| compound | space group | theory | result |
|---|---|---|---|
| CuMnSbO₆ | P4₂nm | r²SCAN+U and HSE06 | ion-clamped dielectric constant 7.49; ionic part of the relative permittivity 8.82; optical index n 2.74; birefringence 0.196; below-bandgap Fresnel reflectance 0.216; electronic polarisability 15.0 Å³ per formula unit |
| CoTi₃V₂(PO₄)₆ | P1 | r²SCAN+U | VB1–VB2 splitting in the spin channel of the VBM 0.00 eV; energy offset to the valence-band maximum of the other spin channel 0.83 eV |